| Compound | Space group | Theory | Result |
|---|---|---|---|
| ZrTa7 | P4/mmm | PBEsol | unit-cell volume (Z = 1) 145.0 Å³ |
| cobalt sulfarsenide (CoAsS) | P2<sub>1</sub>3 | r²SCAN | unit-cell volume 172.0 Å³; number of atoms in the cell 12 |